[r2SCAN meta-GGA] hafnium platinum phosphide Hf₂PtP (space group P2₁/m, monoclinic): N(E_F) = 0.33 per eV per atom
[r2SCAN meta-GGA] niobium vanadium boride NbVB₄ (space group P6/mmm, hexagonal): formation energy = -0.75 eV per atom